First-principles data

PET-OMat-S (machine-learned potential) gives NbVMoSi in Ama2 a v_t (polycrystal) of 3.611 km s⁻¹ and a θ_D^el of 487.2 K.
HSE06 gives CaWO4 in R-3m (remark: doubtful: it includes the strain energy of another functional's geometry) a ΔH_f of -2.37 eV per atom. Experiment gives CaWO4 (scheelite, I41/a) a formation enthalpy of -1684 kJ/mol (298 K).
r2SCAN gives InGa3As3N in Pm (+3.6% uniaxial strain along [001], other dimensions held) a lowest zone-centre optic mode frequency (negative when imaginary) of 60.64 cm⁻¹.
r2SCAN gives Mn3RhPd12 in P4/mmm a magnetic moment per atom of 1.11 μ_B/atom.
r²SCAN shifted to the HSE06 gap predicts that LaIrO3 in Pnma has a RI (long-wavelength limit) of 2.64, a high-frequency dielectric constant of 6.95, a real refractive index (589 nm) of 2.88, a zero-frequency electronic birefringence Δn(0) of 0.084, a Δn at 589 nm of 0.126 and a photon energy at which the direct absorption coefficient reaches 1 μm⁻¹ of 2.62 eV.
r2SCAN gives Ca4Au5In in P4/mmm (remark: metallic, and in good metals electrons carry most of the heat) a K/μ of 3.55, a P-wave velocity V_P of 2.95 km s⁻¹, a shear-wave speed c_s of 1.34 km s⁻¹, an average elastic wave velocity v_m of 1.51 km s⁻¹, a Debye temperature (Θ_D) of 158 K and a minimum lattice contribution to the thermal conductivity of 0.39 W m-1 K-1.
HSE06 predicts that TlTcHBr6 in P1 has a calculated bandgap energy of 2.28 eV.
r²SCAN+rVV10 gives Hg2CdTe3 in Cc (at 300 K) a median mean free path of heat-carrying phonons of 14 nm, a median v_g (heat carriers) of 1.3 km s⁻¹ and a thermal-conductivity-weighted median phonon lifetime of 13 ps.
r²SCAN+U gives CsNpI6 in R-3m a V_zz(Cs) of 1.71 ×10²¹ V/m², an EFG asymmetry parameter η at the Cs site of 0.37, a magnitude of the Cs quadrupole coupling constant of 0.141 MHz, a highest Cs NQR frequency of 0.030 MHz, a V_zz(I) of -20.1 ×10²¹ V/m² and an EFG asymmetry parameter η at the I site of 0.53.
r2SCAN predicts that Hf2MoFe5B2 in P4/mbm has a V_zz(Hf) of -10.1 ×10²¹ V/m², an EFG asymmetry parameter η at the Hf site of 0.92, a magnitude of the Hf quadrupole coupling constant of 820 MHz, a highest Hf NQR frequency of 160 MHz, a V_zz(Mo) of -1.09 ×10²¹ V/m² and an EFG asymmetry parameter η at the Mo site of 0.33.
r²SCAN+rVV10 predicts that Sc25Pt4Au21Sn21Sb4 in R3m has a magnetic moment per atom of 0.00 μ_B/atom.
r2SCAN gives CaLuCuSe3 in Cmcm an average Bader volume of Ca of 14.3 Å³, an average Bader volume of Lu of 14.2 Å³, an average Bader volume of Cu of 14.0 Å³ and an average Bader volume of Se of 31.0 Å³.
r2SCAN gives CaPd14Bi in P4/mmm a DOS at E_F of 1.13 per eV per atom.
r2SCAN predicts that Ca6Si2O in P21/c has an interstitial electron count per f.u. of 0.98.
r2SCAN predicts that Ni7GaB2 in I4/mmm has an average Bader volume of Ni of 10.6 Å³, an average Bader volume of Ga of 10.8 Å³ and an average Bader volume of B of 7.6 Å³.
HSE06 predicts that the (100) SrMgPdGe2 surface in I-4m2 (6.4 Å film) has a calculated bandgap energy of 0.00 eV.